First-principles data

Calculations on CeBi₂O₄Te (#123) with r2SCAN+U yield a unit-cell volume of 142.7 Å³, a number of formula units Z of 1 and a volume per atom of 17.84 Å³.
Calculations on Y₂Cr₃O₁₂ (#1) with r2SCAN+U yield a unit-cell volume of 309.6 Å³ and a number of atoms in the cell of 17.
Calculations on Ca2Pt4CuSn3 (P-4m2) with r²SCAN yield a unit-cell volume of 207.5 Å³, a number of atoms in the cell of 10 and a volume per atom of 20.75 Å³.
With MACE-MPA-0 (machine-learned potential), we obtain for Mg₂NbPd₃ (#123) a unit-cell volume (6 atoms) of 96.94 Å³.